{"compound": "orthorhombic LiCo₂O₃ (lithium cobalt oxide)", "space_group": "Immm, no. 71", "method": "r²SCAN", "ρ [g/cm3]": 5.45, "energy above the convex hull of competing phases [meV per atom]": 126, "atomization energy per atom [eV/atom]": 4.70, "density of states at the Fermi energy [per eV per atom]": 0.23}
{"compound": "rhombohedral NaBiTe₂ (sodium bismuth telluride)", "space_group": "R3̄m, no. 166", "method": "r2SCAN+rVV10", "ρ [g/cm3]": 6.26, "energy above the convex hull of competing phases [meV per atom]": -63}
{"compound": "EuTa2NbO6", "space_group": "Immm", "method": "r²SCAN", "ρ [g/cm3]": 9.38, "atomization energy per atom [eV/atom]": 7.06, "density of states at the Fermi energy [per eV per atom]": 0.10}
{"compound": "Tl3(BH4)Br2", "space_group": "P3m1", "method": "r²SCAN", "ρ [g/cm3]": 5.76, "energy above the convex hull of competing phases [meV per atom]": 6, "atomization energy per atom [eV/atom]": 2.88}
{"compound": "dehydrated K-natrolite (K₂Al₂Si₃O₁₀)", "method": "r²SCAN", "ρ [g/cm3]": 2.41, "energy above the convex hull of competing phases [meV per atom]": 22, "atomization energy per atom [eV/atom]": 6.03}
{"compound": "monoclinic AuTaO₄ (gold tantalum oxide)", "space_group": "C2/c, no. 15", "method": "r²SCAN", "ρ [g/cm3]": 9.09, "energy above the convex hull of competing phases [meV per atom]": 55, "atomization energy per atom [eV/atom]": 5.60}
{"compound": "tetragonal Fe₄Ni₂B₃ (iron nickel boride)", "space_group": "I4/mcm, no. 140", "method": "r²SCAN", "ρ [g/cm3]": 7.70, "atomization energy per atom [eV/atom]": 5.39, "density of states at the Fermi energy [per eV per atom]": 0.477}
{"compound": "rhombohedral K₂Ni₂(TeO₃)₃", "space_group": "R3m, no. 160", "method": "r2SCAN+U", "ρ [g/cm3]": 4.76, "energy above the convex hull of competing phases [meV per atom]": 42}
{"compound": "Li2AgAsSe4", "space_group": "Pmn21", "method": "r²SCAN", "ρ [g/cm3]": 4.36, "energy above the convex hull of competing phases [meV per atom]": 16, "atomization energy per atom [eV/atom]": 2.98}
{"compound": "rhombohedral actinium oxyfluoride", "space_group": "R3̄m, no. 166", "method": "r2SCAN+D4", "ρ [g/cm3]": 8.28, "lab value": "AcOF (Fm-3m): density = 8.28 g/cm³ (298 K)"}
{"compound": "monoclinic Li₂SnS₃ (lithium tin sulfide)", "space_group": "Cc, no. 9", "method": "r2SCAN+rVV10", "ρ [g/cm3]": 2.90, "atomization energy per atom [eV/atom]": 3.70, "lab value": "Li2SnS3 (monoclinic, C2/c): density = 3.507 g/cm³ (X-ray density)"}
{"compound": "HoSbTe", "space_group": "P4/nmm", "method": "r2SCAN+rVV10", "ρ [g/cm3]": 8.32, "energy above the convex hull of competing phases [meV per atom]": -50, "density of states at the Fermi energy [per eV per atom]": 0.20}
{"compound": "hexagonal Zr₅Sb₃S", "space_group": "P6₃/mcm, no. 193", "method": "r²SCAN", "ρ [g/cm3]": 7.50, "atomization energy per atom [eV/atom]": 5.40, "density of states at the Fermi energy [per eV per atom]": 0.51}
{"compound": "orthorhombic Na₃GaSiO₅", "space_group": "Pna2₁, no. 33", "method": "r²SCAN", "ρ [g/cm3]": 3.17, "energy above the convex hull of competing phases [meV per atom]": 3, "atomization energy per atom [eV/atom]": 4.85}
{"compound": "monoclinic Pb₂LuSbO₆", "space_group": "C2/c, no. 15", "method": "r²SCAN", "ρ [g/cm3]": 9.50, "energy above the convex hull of competing phases [meV per atom]": 17, "atomization energy per atom [eV/atom]": 5.02}
{"compound": "K2CuPtCl6", "space_group": "P21", "method": "r2SCAN+rVV10", "ρ [g/cm3]": 3.66, "energy above the convex hull of competing phases [meV per atom]": 59, "atomization energy per atom [eV/atom]": 3.34}